Calculated properties

diamond cubic silicon (space group Fd3̄m, no. 227) by rSCAN => conventional cell volume 160.5 Å³, number of atoms in the cell 8
HfAg₅ (space group P6̄2m, no. 189) by HSE06 => unit cell volume (6 atoms) 108.4 Å³
Cu5AuZnGa2 (space group Cmc21) by r²SCAN => unit cell volume 490.7 Å³, number of atoms in the cell 36, volume per atom 13.63 Å³
Ba₃IrAu (space group P2₁/m, no. 11) by r²SCAN => cell volume 369.0 Å³, number of atoms in the cell 10
RhSn (space group P6₃/mmc, no. 194) by PBEsol => unit cell volume (4 atoms) 75.10 Å³
CaY₂Al₉ (space group R3̄m, no. 166) by SevenNet-l3i5 (machine-learned potential) => volume of the conventional unit cell (hexagonal axes) 728.1 Å³, number of formula units Z 3, volume per atom 20.23 Å³
Nb2Ni3Co (space group R-3m) by PBEsol => volume of the unit cell (hexagonal axes) 224.2 Å³, number of formula units Z 3
Zn₄ZrGeSi₂N₈ (space group P1, no. 1) by PBE => conventional cell volume (Z = 1) 186.8 Å³, volume per atom 11.68 Å³
YTe₂ (space group P4/nmm, no. 129) by r²SCAN+rVV10 => cell volume V (Z = 2) 173.5 Å³, volume per atom 28.92 Å³
Ca₆Se₃O₂ (space group C2/m, no. 12) by MACE-MPA-0 (machine-learned potential) => unit-cell volume (22 atoms) 513.3 Å³
KPd₆B₂ (space group P3̄1m, no. 162) by r²SCAN => volume of the unit cell 177.0 Å³, number of formula units Z 1
Au₂SbI (space group C2/m, no. 12) by r²SCAN => cell volume V (16 atoms) 498.7 Å³
Ac₄Bi₂O₃ (space group P4₂/nnm, no. 134) by r²SCAN+rVV10 => unit cell volume 496.4 Å³, number of atoms in the cell 18
ScSb2FeO6 (space group R3m) by MACE-MPA-0 (machine-learned potential) => cell volume (hexagonal axes) 441.5 Å³, number of atoms in the cell 30
BiNi₂O₂(PO₄) (space group Cmcm, no. 63) by r²SCAN+U => volume of the unit cell (40 atoms) 480.8 Å³
LuCu2 (space group Imma) by PBE => cell volume (Z = 4) 205.4 Å³
Rh₅In₆ (space group Immm, no. 71) by PET-MAD-S 1.6 (machine-learned potential) => unit cell volume 389.8 Å³, number of formula units Z 2
La₃YO₆ (space group Pm, no. 6) by r²SCAN => volume of the unit cell 156.9 Å³, number of formula units Z 1
NaSrHfNbO6 (space group F-43m) by r²SCAN => volume of the unit cell 524.1 Å³, number of formula units Z 4, volume per atom 13.10 Å³
IrS2 (space group P42/mnm) by PBEsol => unit cell volume 103.4 Å³, number of atoms in the cell 6
Li₂BaMg₂Ga₂ (space group R3̄m, no. 166) by r²SCAN => volume of the unit cell (hexagonal axes, 21 atoms) 509.1 Å³
Hf₃Ta₅N₈ (space group Amm2, no. 38) by MACE-MPA-0 (machine-learned potential) => unit cell volume (Z = 2) 351.5 Å³, volume per atom 10.99 Å³
LiPdH₂ (space group P4/mmm, no. 123) by r²SCAN => cell volume V (4 atoms) 31.24 Å³
C14 CaMg₂ by LAK => unit cell volume (12 atoms) 336.6 Å³, volume per atom 28.05 Å³